Simulation summary

| crystal | symmetry | case | functional | remark | valence band maximum below the vacuum level [eV] |
|---|---|---|---|---|---|
| Ba3Sn2 | P43212 | (102) surface, ending in Ba over Ba and 2 Ba, from the bulk band edges | HSE06 hybrid DFT | - | 2.33 |
| CaV₃O₈ (calcium vanadium oxide) | C2/m, No. 12 | (11-2) surface plane | r2SCAN meta-GGA | - | 6.31 |
| (100) YBO₃ surface | Cmcm, No. 63 | O termination above B, from the bulk band edges | r2SCAN meta-GGA | - | 6.48 |
| BaFeN₂ (barium iron nitride) | Cmce, No. 64 | (110) surface plane, BaN termination above N, from the bulk band edges | r2SCAN meta-GGA | - | 3.11 |
| HgCdTe₂ (mercury cadmium telluride) | Pna2₁, No. 33 | (210) surface plane | r2SCAN+rVV10 | - | 5.42 |
| (100) Ruddlesden–Popper Ba₃Zr₂O₇ surface | - | Ba₃Zr₂O₇ termination above Ba₃Zr₂O₇, from the bulk band edges | r2SCAN meta-GGA | - | 4.54 |
| (110) orthorhombic BaNb₂O₆ surface | C222₁, No. 20 | 2 O termination above Ba, from the bulk band edges | r2SCAN meta-GGA | - | 6.48 |
| PbF₂ (lead fluoride) | Fm-3m, No. 225 | (110) surface plane, PbF₂ termination above PbF₂, from the bulk band edges | r2SCAN meta-GGA | - | 6.51 |
| (10-14) GaAl(BO₃)₂ surface | R-3, No. 148 | 2 O termination above GaAlB₂O₂, from the bulk band edges | HSE06 hybrid DFT | - | 9.27 |
| Ni₉O₁₀ (nickel oxide) | P-1, No. 2 | (10-3) surface plane | r2SCAN meta-GGA | - | 5.01 |
| ZnFeIrO₆ (zinc iron iridium oxide) | P-31c, No. 163 | (10-12) surface plane, O termination above 2 O, O and FeIr, from the bulk band edges | r2SCAN meta-GGA | - | 6.79 |
| cubic Ag2O | Pn-3m | (221) surface, ending in half a plane of Ag over O, from the bulk band edges | r2SCAN meta-GGA | - | 5.20 |
| LaIr₃Si₇ (lanthanum iridium silicide) | R-3c, No. 167 | (10-11) surface plane, Si termination above IrSi, from the bulk band edges | HSE06 hybrid DFT | - | 4.33 |
| (100) CaZrSiO₅ surface | C2/c, No. 15 | O termination above O and CaZrSiO, from the bulk band edges | r2SCAN meta-GGA | - | 7.33 |
| (100) γ-Ni₂SiO₄ surface | - | - | r2SCAN+U | - | 6.82 |
| Cd₃BeS₄ (cadmium beryllium sulfide) | I-42m, No. 121 | (102) surface plane, S termination above Cd₃BeS₂, from the bulk band edges | r2SCAN meta-GGA | - | 6.37 |
| Cs2ZnCl4 | Pnma | (010) surface, ending in half a plane of Cl over Cs2ZnCl2 and 2 Cl, from the bulk band edges | HSE06 hybrid DFT | - | 7.86 |
| Bi2WO6 | Aea2 | (100) surface, ending in half a plane of O over O, from the bulk band edges | r2SCAN meta-GGA | - | 7.31 |
| (110) half-Heusler HfPdSn surface | - | HfPdSn termination above HfPdSn, from the bulk band edges | HSE06 hybrid DFT | - | 4.51 |
| Ag2BeSnS4 | I-42m | (001) surface, ending in half a plane of Ag over 2 S, from the bulk band edges | r2SCAN meta-GGA | - | 4.82 |
| (110) BaSbO₂Cl surface | Cmcm, No. 63 | Ba termination above Cl, from the bulk band edges | r2SCAN meta-GGA | - | 3.89 |
| Cu₃VSe₄ (copper vanadium selenide) | P-43m, No. 215 | (111) surface plane, 3 Cu termination above Se, from the bulk band edges | r2SCAN meta-GGA | - | 5.80 |
| CaFeO₂ (calcium iron oxide) | P-42₁m, No. 113 | (110) surface plane, half a plane of Fe termination above O, from the bulk band edges | HSE06 hybrid DFT | - | 5.59 |
| SrHfVO₅ (strontium hafnium vanadium oxide) | C2/c, No. 15 | (100) surface plane, O termination above O and SrHfVO, from the bulk band edges | r2SCAN+U | - | 4.32 |
| (110) AgCu₂PSe₄ surface | I-42m, No. 121 | AgPSe₂ termination above Se, from the bulk band edges | HSE06 hybrid DFT | - | 6.13 |
| (100) marcasite FeS₂ surface | - | S termination above Fe, from the bulk band edges | HSE06 hybrid DFT | - | 6.38 |
| CaPb₂Te₃ (calcium lead telluride) | - | (010)-oriented slab, ≈10 Å thick, Ca → Ba substitution at the outermost Ca sites | WC | - | 4.11 |
| Li2BeO2 | Ibam | (121) surface | r2SCAN meta-GGA | - | 4.88 |
| BiSb₃S₃Te₃ | Pm, No. 6 | ultrathin sheet, 1L | DFT-LDA | doubtful | 5.46 |
| YScO3 | R-3 | (10-11) surface, ending in O over Sc, from the bulk band edges | r2SCAN meta-GGA | - | 6.00 |
| (100) beta-MgSO₄ surface | - | half a plane of Mg termination above 3 O, from the bulk band edges | r2SCAN meta-GGA | - | 7.44 |
| In2Ga3AsSb4 | Imm2 | (100) surface, 4.4 Å film | HSE06 hybrid DFT | - | 5.09 |